Compound; Symmetry; System; Theory; Remark; Highest zone-center phonon [cm-1]
MnAu5 intermetallic; P-62m; +6.75% shear, axes [0001] and [1-100]; r2SCAN; without LO-TO splitting; 170